{"compound": "Zr2Fe3Si", "space_group": "P63/mmc", "method": "r2SCAN meta-GGA", "average vibrational frequency of the zirconium atoms [1/cm]": 167, "average vibrational frequency of the iron atoms [1/cm]": 222, "average vibrational frequency of the silicon atoms [1/cm]": 297}
{"compound": "Nowotny–Juza LiZnAs", "system": "p-type transport", "method": "r2SCAN with spin–orbit coupling", "max. power factor/τ (T = 300 K) [×10¹⁰ W/(m K² s)]": 8.4, "max. power factor/τ (T = 600 K) [×10¹⁰ W/(m K² s)]": 31, "max. power factor/τ (T = 900 K) [×10¹⁰ W/(m K² s)]": 62}